We ran r²SCAN+rVV10 on K4NaBi2 (#166) and found that its atomic volume is 40.1 Å³/atom.